First-principles data

Within r2SCAN+D3(BJ), triclinic C28H24N2O4S4 [P-1, no. 2] (remark: without LO-TO splitting) is found to have a maximum zone-center phonon frequency (no LO-TO splitting) of 3227 cm⁻¹.